With DFT-PBEsol, we obtain for Hf2VSn in P4/mmm a unit cell volume of 76.07 Å³ and a number of formula units Z of 1. With DFT (r2SCAN), we obtain for trigonal Ca2ScN2 in P-3m1 a conventional cell volume of 89.45 Å³ and a number of atoms in the cell of 5. With MACE-MPA-0 (machine-learned potential), we obtain for Sn2Si5C in I-4 a unit cell volume (Z = 2) of 327.3 Å³. With DFT (r2SCAN), we obtain for tetragonal Sr2MoO5 in I4mm a conventional cell volume (Z = 2) of 261.1 Å³. With DFT (r2SCAN), we obtain for CuZn3GaS5 in P1 a volume of the unit cell (20 atoms) of 384.2 Å³ and a volume per atom of 19.21 Å³. Calculations on monoclinic AcPuO5H in C2/c with DFT (r2SCAN) yield a cell volume V (Z = 4) of 457.6 Å³. With DFT (r2SCAN), we obtain for Zr3Ir2In3 in P-62m a unit-cell volume (Z = 1) of 161.3 Å³. With DFT (r2SCAN), we obtain for rhombohedral SrCu4P2 in R-3m a unit cell volume (hexagonal axes, 21 atoms) of 328.2 Å³. Calculations on monoclinic InAl3Ga2N6 in Cm with DFT (r2SCAN) yield a cell volume of 276.3 Å³ and a number of atoms in the cell of 24. With PET-OMat-S (machine-learned potential), we obtain for XA-type Fe2CoSi a conventional cell volume of 176.7 Å³ and a number of atoms in the cell of 16. Calculations on cubic Mn3Ni24Sn5 in Pm-3m with DFT (r2SCAN) yield a unit-cell volume (32 atoms) of 387.2 Å³. Calculations on rhombohedral MgPb3S3Se in R3m with PET-MAD-S 1.6 (machine-learned potential) yield a cell volume V (hexagonal axes) of 601.0 Å³ and a number of formula units Z of 3. Calculations on ThCr2Si2-type BaRu2As2 in I4/mmm with r²SCAN+rVV10 yield a volume of the conventional unit cell of 212.2 Å³ and a number of formula units Z of 2. With r²SCANh, we obtain for KIO4 in I41/a a cell volume of 409.0 Å³ and a number of formula units Z of 4. Calculations on beta-SeO2 in Pmc21 with SevenNet-0+D3(BJ) (machine-learned potential) yield a cell volume of 176.7 Å³ and a number of formula units Z of 4. With PET-OMat-S (machine-learned potential), we obtain for NaCl-type ScP a unit cell volume (Z = 4) of 150.6 Å³ and a volume per atom of 18.83 Å³. With r²SCAN+SOC, we obtain for In3BNSb3 in R3m a volume of the conventional unit cell (hexagonal axes, 24 atoms) of 604.7 Å³. Calculations on rhombohedral Ba(CN)2 in R-3m with DFT (r2SCAN) yield a conventional cell volume (hexagonal axes, 15 atoms) of 315.2 Å³. Calculations on aragonite-type BaCO3 with DFT-PBE yield a volume of the unit cell (20 atoms) of 326.0 Å³ and a volume per atom of 16.30 Å³. Calculations on orthorhombic NiCoIr2O6 in Pmn21 with r²SCAN+U yield a volume of the conventional unit cell of 428.8 Å³ and a number of formula units Z of 4. With DFT (r2SCAN), we obtain for orthorhombic Pu2Cu7 in Cmcm a unit cell volume of 549.4 Å³ and a number of formula units Z of 4. With DFT (r2SCAN), we obtain for orthorhombic V2Mo2Ge3Si5 in Amm2 a unit cell volume of 327.9 Å³, a number of atoms in the cell of 24 and a volume per atom of 13.66 Å³. Calculations on cubic Mn2TaAl in Fm-3m with DFT (r2SCAN) yield a cell volume (Z = 4) of 233.0 Å³. With DFT (r2SCAN), we obtain for triclinic Ag3AlF8 in P1 a unit cell volume (12 atoms) of 189.4 Å³. Calculations on cubic TiW in Pm-3m with DFT (r2SCAN) yield a volume of the unit cell of 31.70 Å³, a number of formula units Z of 1 and a volume per atom of 15.85 Å³. Calculations on cubic Ta3Zn2N in P4132 with DFT (r2SCAN) yield a volume of the conventional unit cell of 335.5 Å³, a number of atoms in the cell of 24 and a volume per atom of 13.98 Å³. Calculations on Ga3Al2Sb5 in I-4m2 with PET-OMAD-S (machine-learned potential) yield a unit cell volume of 575.2 Å³ and a number of formula units Z of 2. Calculations on triclinic BaBO3 in P1 with MACE-MPA-0 (machine-learned potential) yield a unit-cell volume of 165.7 Å³, a number of atoms in the cell of 10 and a volume per atom of 16.57 Å³. With rVV10, we obtain for trigonal WMoS3Se in P3m1 a cell volume of 230.8 Å³ and a number of formula units Z of 2. With r²SCAN+D3(BJ)-ATM, we obtain for orthorhombic MgHgCdS3 in Imm2 a unit-cell volume of 292.1 Å³, a number of atoms in the cell of 12 and a volume per atom of 24.35 Å³. Calculations on YGaAl2N4 in P2/m with SevenNet-l3i5 (machine-learned potential) yield a unit-cell volume of 82.51 Å³ and a number of atoms in the cell of 8. With DFT-PBEsol, we obtain for cubic AuCdCuZn in F-43m a volume of the unit cell (16 atoms) of 244.3 Å³.